formula & space group & case & theory & remark & result \\
\hline
Mn2BaSb2 & No. 139 & +1% [100] uniaxial strain & MACE-MPA-0 (machine-learned potential) & not the ground state & lowest optical phonon at the zone centre (negative if imaginary) 49.61 cm⁻¹ \\
Al2Pd2Ca & No. 139 & - & DFT (r2SCAN) & - & interband ε2 (0.5 eV) 84; interband ε2 (0.75 eV) 67; interband ε2 (1 eV) 43; interband ε2 (1.25 eV) 38; interband ε2 (1.5 eV) 19; interband ε2 (2 eV) 6.8 \\
TaRb2FrO4 & No. 121 & in the FrK2TaO4 lattice & HSE06+BSE & - & binding energy of the lowest direct exciton 0.819 eV; refractive index at 589 nm with excitons 1.780 \\
Ba2AgSb3 & Fmmm & - & r2SCAN+rVV10 & - & states at Fermi level with spin-orbit coupling 0.30 per eV per atom \\